| Compound | Space group | Theory | Result |
|---|---|---|---|
| Hf2CSi | Pmm2 | PBE | volume of the unit cell 65.63 Å³; number of formula units Z 1 |
| HfV3B8 | P6/mmm | PET-OMat-S (machine-learned potential) | volume of the unit cell 100.6 Å³; number of formula units Z 1 |
| Ni5Mn4Sb4 | R3m | r²SCAN | conventional cell volume (hexagonal axes) 626.3 Å³; number of atoms in the cell 39 |
| Li6S2Se | I4/mmm | PET-OMAD-S+D3(BJ) (machine-learned potential) | unit cell volume 267.9 Å³; number of formula units Z 2 |
| 9R Li | R-3m | MEAM (force field) | conventional cell volume (hexagonal axes, 9 atoms) 191.3 Å³; volume per atom 21.25 Å³ |
| SnAuCu | I4/mmm | SevenNet-l3i5 (machine-learned potential) | unit cell volume 226.6 Å³; number of formula units Z 4; volume per atom 18.88 Å³ |
| VTe4 | P4/mcc | r²SCAN+rVV10 | unit cell volume (Z = 2) 293.5 Å³; volume per atom 29.35 Å³ |
| Cr5W | C2/m | PBEsol | unit-cell volume 143.9 Å³; number of atoms in the cell 12; volume per atom 11.99 Å³ |
| Al2PAs | P3m1 | GFN1-xTB (tight binding) | unit cell volume 257.8 Å³; number of formula units Z 3; volume per atom 21.49 Å³ |
| VGe2 | Fddd | r²SCAN-L | volume of the conventional unit cell 353.3 Å³; number of formula units Z 8; volume per atom 14.72 Å³ |
| ZnMg5SSe5 | R3 | PBEsol | volume of the conventional unit cell (hexagonal axes) 896.1 Å³; number of atoms in the cell 36; volume per atom 24.89 Å³ |
| Cd10SSeTe8 | C2/m | PBEsol | unit-cell volume 1029 Å³; number of formula units Z 2 |
| Ru3Ge | P63/mmc | PBEsol | conventional cell volume (Z = 2) 108.6 Å³ |
| VAuO3 | Pnma | r²SCAN | volume of the unit cell 404.2 Å³; number of atoms in the cell 20 |
| TaO2 | Pbca | MACE-MPA-0 (machine-learned potential) | unit cell volume (Z = 8) 259.9 Å³ |
| Sr2EuCu2RuO8 | P4/mmm | r²SCAN | cell volume V 170.9 Å³; number of atoms in the cell 14; volume per atom 12.21 Å³ |
| BaMg2Cd3 | P4/mmm | HSE06 | unit-cell volume 159.6 Å³; number of formula units Z 1 |
| Ti3PbBa2O9 | P-3m1 | MACE-MPA-0+D3(BJ) (machine-learned potential) | unit cell volume 190.3 Å³; number of formula units Z 1 |
| Sn2PdAu | P-3m1 | PBEsol | unit-cell volume 83.66 Å³; number of atoms in the cell 4 |
| AuPd3 | I4/mmm | MACE-MPA-0 (machine-learned potential) | conventional cell volume 129.3 Å³; number of formula units Z 2; volume per atom 16.17 Å³ |
| Al2Ga3InN6 | Cm | PBE | unit-cell volume 288.8 Å³; number of formula units Z 2 |
| ZnCdMgTe3 | P6_3mc | HSE06 | unit cell volume (12 atoms) 391.8 Å³ |
| Cs2TlYCl6 | P21/c | r²SCAN+rVV10 | unit cell volume 691.0 Å³; number of atoms in the cell 20; volume per atom 34.55 Å³ |
| Sn2Pd2Mg2Sr | R-3m | r²SCAN | unit cell volume (hexagonal axes, Z = 3) 480.5 Å³ |